Calculated properties

r²SCAN predicts that the (100) surface of Gd3BiO3 (C2/m) has an adsorption energy of whole N2 in r2SCAN of -0.53 eV.